Calculations on Ag2AlIn in R3m with rMS-RPBEl yield a N(E) within ~0.2 eV of E_F of 0.298 states/eV per atom and an average Fermi velocity of 11.97 10⁵ m/s.
With HSEsol+SOC, we obtain for tetragonal HfInS in P4/nmm a N(E) within ~0.2 eV of E_F of 0.288 states/eV per atom.